Computed values

compound, space group, method, result
TbPd₂Ge₂, I4/mmm, DFT-r2SCAN, Tb-projected mean phonon frequency 83 1/cm; Pd-projected mean phonon frequency 118 1/cm; Ge-projected mean phonon frequency 175 1/cm
BaW₂TeO₉, P2₁, DFT-r2SCAN, Ba-projected mean phonon frequency 82 1/cm; W-projected mean phonon frequency 188 1/cm; Te-projected mean phonon frequency 181 1/cm; O-projected mean phonon frequency 457 1/cm
BaSm₂NiO₅, Immm, r²SCAN+U, Ba-projected mean phonon frequency 87 1/cm; Sm-projected mean phonon frequency 152 1/cm; Ni-projected mean phonon frequency 222 1/cm; O-projected mean phonon frequency 365 1/cm
BaAu₂SnSeS₃, P1, r²SCAN+rVV10, Ba-projected mean phonon frequency 66 1/cm; Au-projected mean phonon frequency 73 1/cm; Sn-projected mean phonon frequency 141 1/cm; Se-projected mean phonon frequency 148 1/cm; S-projected mean phonon frequency 242 1/cm
Ag2Te2S, C2/m, r²SCAN+rVV10, Ag-projected mean phonon frequency 78 1/cm; Te-projected mean phonon frequency 94 1/cm; S-projected mean phonon frequency 217 1/cm
Pu₂Pd₂In, P4/mbm, DFT-r2SCAN, Pu-projected mean phonon frequency 73 1/cm; Pd-projected mean phonon frequency 97 1/cm; In-projected mean phonon frequency 91 1/cm
Ca₂HfTiO₆, P2₁/c, DFT-r2SCAN, Ca-projected mean phonon frequency 208 1/cm; Hf-projected mean phonon frequency 161 1/cm; Ti-projected mean phonon frequency 308 1/cm; O-projected mean phonon frequency 411 1/cm
Sc₂Ir, Fd3̄m, DFT-r2SCAN, Sc-projected mean phonon frequency 197 1/cm; Ir-projected mean phonon frequency 86 1/cm